Formula & Space group & Functional & Electron band mass [m0] \\
\hline
Rb5CuO2Te & P4/mmm & DFT (r2SCAN) & 0.62 \\
Ca2(C2O4)Cl2·2H2O & C2/m, no. 12 & DFT (r2SCAN) & 4.00 \\